Computed values

According to r2SCAN with HSE06 band edges, an aluminum monovacancy in Ca₃Al₂As₄ [C2/c] (remark: further charges may be stable) has a no. of unpaired electrons for defect charge +1 of 0.00, a no. of unpaired electrons for defect charge -1 of 0.00, a no. of unpaired electrons for defect charge -2 of 1 and a no. of unpaired electrons for defect charge -3 of 0.00.
According to HSE06 hybrid DFT, NaGeOsO₅ [C2/c] has a calculated E_gap of 2.33 eV.
According to r2SCAN+rVV10 with HSE06 band edges, Pmc21 ScAlN2(100) [wurtzite (11-20)] on Cmc21 BaZnF4(110), fit 2 has a valence band offset of ScAlN₂ with respect to BaZnF₄ of 3.33 eV and a conduction band offset of ScAlN₂ with respect to BaZnF₄ of 0.370 eV.
At the r2SCAN+U on a learned potential's paths level, V_O migration in hematite (Fe₂O₃) (ion charge: -2, path: the easiest) shows a migration energy barrier of 1.27 eV.